First-principles data

* Nb3Mo3AlSn (space group R3): DFT (r2SCAN) volumetric mass density 8.75 g/cm^3, energy above the convex hull of competing phases 31 meV atom⁻¹, cohesive energy (E_coh) 5.59 eV/atom, total DOS at the Fermi energy 0.49 per eV per atom
* TlSbO3 (space group Pbcm, orthorhombic): r2SCAN+rVV10 volumetric mass density 7.40 g/cm^3, energy above the convex hull of competing phases 275 meV atom⁻¹, cohesive energy (E_coh) 3.89 eV/atom
* Rb2SnPo5 (space group I4/mcm, tetragonal): r2SCAN+rVV10 volumetric mass density 7.06 g/cm^3, cohesive energy (E_coh) 2.71 eV/atom
* sodium nickel carbide Na2NiC2 (space group P-3m1, trigonal): DFT (r2SCAN) volumetric mass density 2.56 g/cm^3, energy above the convex hull of competing phases 75 meV atom⁻¹, cohesive energy (E_coh) 4.33 eV/atom, total DOS at the Fermi energy 0.10 per eV per atom
* cesium thallium tungsten oxide CsTlWO4 (space group C2/m, monoclinic): DFT (r2SCAN) volumetric mass density 5.78 g/cm^3, cohesive energy (E_coh) 5.22 eV/atom
* Gd-Ru compound GdRu (space group Pm-3m, cubic): DFT (r2SCAN) volumetric mass density 10.78 g/cm^3, cohesive energy (E_coh) 5.37 eV/atom, total DOS at the Fermi energy 0.616 per eV per atom
* Na2Mn2OSe2 (space group I4/mmm, tetragonal): r2SCAN+rVV10 volumetric mass density 4.32 g/cm^3, energy above the convex hull of competing phases -6 meV atom⁻¹, cohesive energy (E_coh) 3.89 eV/atom
* MnPCl7 (space group P6_3, hexagonal): r2SCAN+U volumetric mass density 2.21 g/cm^3
* CuBr (space group Fm-3m): rev-vdW-DF2 volumetric mass density 6.19 g/cm^3, energy above the convex hull of competing phases 174 meV atom⁻¹; vs observed: CuBr (F-43m): density = 5.05 g/cm³
* calcium zinc molybdenum oxide Ca2ZnMoO6 (space group R3, rhombohedral): DFT (r2SCAN) volumetric mass density 4.45 g/cm^3, energy above the convex hull of competing phases 94 meV atom⁻¹, cohesive energy (E_coh) 5.36 eV/atom
* tantalum nickel telluride Ta2NiTe2 (space group C2/m, monoclinic): r2SCAN+rVV10 volumetric mass density 9.59 g/cm^3, energy above the convex hull of competing phases 107 meV atom⁻¹, cohesive energy (E_coh) 5.60 eV/atom, total DOS at the Fermi energy 0.59 per eV per atom
* ordered ScBr1.5Cl1.5 (space group R3, rhombohedral): r2SCAN+D4 volumetric mass density 3.18 g/cm^3, energy above the convex hull of competing phases 4 meV atom⁻¹
* Sr-Pt-In compound SrPtIn2 (space group Cmcm, orthorhombic): DFT (r2SCAN) volumetric mass density 8.65 g/cm^3, energy above the convex hull of competing phases -33 meV atom⁻¹, cohesive energy (E_coh) 3.87 eV/atom, total DOS at the Fermi energy 0.41 per eV per atom
* Rb2RhH5 (space group Cmcm): DFT (r2SCAN) volumetric mass density 2.92 g/cm^3, cohesive energy (E_coh) 2.57 eV/atom
* L10 TiGa (space group P4/mmm, tetragonal): DFT (r2SCAN) volumetric mass density 6.33 g/cm^3, energy above the convex hull of competing phases -18 meV atom⁻¹, cohesive energy (E_coh) 4.29 eV/atom, total DOS at the Fermi energy 0.61 per eV per atom
* tetragonal LiYO2 (space group I41/amd): DFT (r2SCAN) volumetric mass density 4.16 g/cm^3; vs observed: LiYO2 (phase not stated): density = 4.12 g/cm³